crystal; space group; theory; result
TaMo2; P-3m1; EAM (force field); "volume of the unit cell 48.87 Å³; number of atoms in the cell 3"
rhombohedral NiF3; R-3c; DFT (PBE); "volume of the unit cell (hexagonal axes) 271.1 Å³; number of formula units Z 6"
Nb5Ru; P4/mmm; OFR2; "volume of the unit cell 101.3 Å³; number of formula units Z 1"
C5GeSi4; R3m; PET-OMat-S (machine-learned potential); "volume of the unit cell (hexagonal axes) 324.5 Å³; number of atoms in the cell 30"
GeSi5N8; Pm; MACE-MPA-0 (machine-learned potential); "volume of the unit cell 152.7 Å³; number of atoms in the cell 14"
O6SW; P4/mmm; PET-OMAD-S (machine-learned potential); volume of the unit cell (8 atoms) 95.35 Å³
AgPt5; Cmmm; DFT (PBEsol); volume of the unit cell (12 atoms) 182.4 Å³
MoN2Ta; P-6m2; DFT (PBE); "volume of the unit cell 84.05 Å³; number of formula units Z 2"